Simulation summary

According to r2SCAN with HSE06 band edges, $\mathrm{Au_{i}}$ in rhombohedral ZnInGaO$_4$ (R3m) (remark: further charges may be stable) has a trap depth E$_c$ − E$_t$ (+/0) of 0.03 eV. According to HSE06, Cd on Ag's site in Ag2CdSiSe4 (I-42m) has a trap depth E$_c$ − E$_t$ (+/0) of 0.02 eV. At the HSE06 level, $\mathrm{V_{Sr}}$ in cubic Ba$_2$SrSeO$_6$ (Fm-3m) shows a trap depth E$_c$ − E$_t$ (2+/+) of 3.70 eV. At the r2SCAN with HSE06 band edges level, $\mathrm{Ni_{Ti}}$ in rhombohedral Pb$_2$ZrTiO$_6$ (R3m) shows a trap depth E$_c$ − E$_t$ (2+/0) of 3.66 eV, a trap level E$_t$ − E$_v$ (0/-) of 1.05 eV, a trap depth E$_c$ − E$_t$ (0/-) of 2.83 eV, a trap level E$_t$ − E$_v$ (-/2-) of 1.10 eV and a trap depth E$_c$ − E$_t$ (-/2-) of 2.78 eV. According to r2SCAN with HSE06 band edges, $\mathrm{N_{i}}$ in w-AlN has a trap depth E$_c$ − E$_t$ (3+/2+) of 5.56 eV, a trap level E$_t$ − E$_v$ (2+/+) of 0.55 eV, a trap depth E$_c$ − E$_t$ (2+/+) of 5.05 eV, a trap level E$_t$ − E$_v$ (+/0) of 2.35 eV and a trap depth E$_c$ − E$_t$ (+/0) of 3.25 eV. At the r2SCAN with HSE06 band edges level, $\mathrm{F_{O}}$ in monoclinic Y$_3$ONS$_2$ (C2/m) (remark: further charges may be stable) shows a trap depth E$_c$ − E$_t$ (+/0) of 0.07 eV. At the r2SCAN with HSE06 band edges level, $\mathrm{P_{Si}}$ in 4H-SiC (Wyck. 2a, frac. coords. 0 0 0) (remark: further charges may be stable) shows a trap depth E$_c$ − E$_t$ (+/0) of 0.05 eV. Experiment gives SiC (4H, P63mc) a defect level below the conduction band of 120 meV (for P, donor, cubic Si site). At the r2SCAN with HSE06 band edges level, $\mathrm{C_{O}}$ in delafossite AgScO$_2$ (R-3m) shows a trap depth E$_c$ − E$_t$ (4+/3+) of 2.49 eV, a trap level E$_t$ − E$_v$ (0/-) of 2.32 eV, a trap depth E$_c$ − E$_t$ (0/-) of 1.19 eV, a trap level E$_t$ − E$_v$ (-/2-) of 2.77 eV and a trap depth E$_c$ − E$_t$ (-/2-) of 0.75 eV. At the r2SCAN with HSE06 band edges level, $\mathrm{Mg_{Cu}}$ in monoclinic CuNbO$_3$ (P2$_1$/c) (remark: further charges may be stable) shows a trap depth E$_c$ − E$_t$ (+/0) of 0.01 eV. According to HSE06, $\mathrm{V_{Zn}}$ in trigonal Ba$_3$ZnNb$_2$O$_9$ (P-3m1) has a trap depth E$_c$ − E$_t$ (4+/3+) of 3.55 eV.